Simulation summary

Compound  Space group  Method  Result
orthorhombic NbCo2BaN3  Pmc21  DFT-r2SCAN  unit cell volume (Z = 4) 388.1 Å³
orthorhombic Al2Pd3La2  Cmcm  DFT-r2SCAN  unit cell volume 598.6 Å³; number of atoms in the cell 28